the Ni-Pt-Zn-Sn compound NiPtZn3Sn2 (P6_3/mmc) was studied in DFT (r2SCAN), where its V_zz(Ni) equals 1.10 ×10²¹ V/m², its (V_xx − V_yy)/V_zz at the Ni site equals 0.00, its magnitude of the Ni quadrupole coupling constant equals 4.32 MHz, its highest nuclear quadrupole resonance frequency of nickel equals 2.16 MHz, its V_zz(Sn) equals -5.21 ×10²¹ V/m² and its (V_xx − V_yy)/V_zz at the Sn site equals 0.00.
The (1 1 1) face of Ba-Sr-Au compound Ba2Sr6Au (Fm-3m) (7.0 Å thick layer) was studied in HSE03 (remark: doubtful), where its DOS near E_F (about ±0.2 eV) equals 0.994 states/eV per atom.
TeSe2 (P2_1) was studied in r2SCAN+rVV10, where its rms displacement u_rms of Te along [100] at T = 298 K equals 0.130 Å, its square root of the b-axis mean-square displacement of Te at 298 K equals 0.152 Å, its rms thermal displacement of Te atoms parallel to c at 298 K equals 0.152 Å, its rms displacement u_rms of Se along [100] at T = 298 K equals 0.134 Å, its square root of the b-axis mean-square displacement of Se at 298 K equals 0.160 Å and its rms thermal displacement of Se atoms parallel to c at 298 K equals 0.169 Å.
Pu2C3-type La2C3 was studied in DFT (r2SCAN), where its distance between nearest carbon atoms equals 1.32 Å and its closest La–C contact distance equals 2.71 Å.
Within r2SCAN with HSE06 band edges, a magnesium dopant on a gallium site in defect chalcopyrite ZnGa2S4 (Wyckoff site 2b, x = 0, y = 0, z = 0.5) (remark: further charges may be stable) is found to have a (0/-1) CTL above the VBM of 0.70 eV and a (0/-1) CTL below the CBM of 2.84 eV.
Within DFT (r2SCAN), Mo4GaGeC2 (P-6m2) is found to have a maximum ρλ over the transport axes of 22.5 ×10⁻¹⁶ Ω m².
K2MgSnS4 (potassium magnesium tin sulfide) (I-42m) was studied in DFT (LDA) (remark: doubtful: it includes the strain energy of another functional's geometry), where its formation enthalpy equals -1.1 eV/atom.
LaCoIrO6 (lanthanum cobalt iridium oxide) (P312) was studied in r2SCAN+U, where its density-of-states mass of conduction electrons equals 6.7 m0, its conduction-band effective DOS at 300 K equals 4.4e+20 cm⁻³, its energy of the next same-spin conduction band above the lowest conduction band equals 0.15 eV, its hole effective mass equals 11 m0, its hole density-of-states effective mass equals 14 m0 and its 300 K effective density of valence-band states N_V equals 1.3e+21 cm⁻³.
Within DFT (LDA), InAlS2 (indium aluminum sulfide) (I4/mcm) is found to have a DOS near E_F (about ±0.2 eV) of 0.063 states/eV per atom.
La4SnGe3 (lanthanum tin germanide) (Cm) was studied in PET-OMat-S (machine-learned potential), where its lowest ω_opt(Γ) (< 0 if imaginary) equals 57.51 1/cm.
Within DFT (r2SCAN), the (1 1 2) face of TbPS4 (I4_1/acd) (outermost layer S, subsurface a half layer of S and S) is found to have a mean surface energy γ of 0.28 J m-2, a position of filled surface states above the valence band edge of 0.14 eV and a mean tensile surface stress τ (in-plane average) of 0.1 N/m.
Within DFT (r2SCAN), RaEuHfSnO6 (F-43m) is found to have a formation enthalpy of -3.0 eV/atom.
Within r2SCAN+rVV10, FeSeS (P2_13) is found to have a D_calc of 6.42 g/cm3, a decomposition energy (negative if stable) of 36 meV per atom and an E_coh per atom of 3.99 eV/atom.
An aluminum dopant on a magnesium site in BaMg3TiN4 (barium magnesium titanium nitride) (Cm) (2a site (0.65, 0, 0.83), most favorable growth conditions for the defect) was studied in r2SCAN with HSE06 band edges (remark: further charges may be stable), where its formation energy at the VBM for charge state +1 equals -1.99 eV and its formation energy at the VBM for charge state 0 equals 1.03 eV.
a film of ScSi on Si(111), with Te segregated at the interface was studied in DFT (r2SCAN), where its interfacial energy equals 0.96 J m-2.
Sr4Nb3VO12 (strontium niobium vanadium oxide) (Im-3m) was studied in hybrid DFT (HSE06), where its highest V on-site moment magnitude within atom-centered spheres equals 1.86 μB.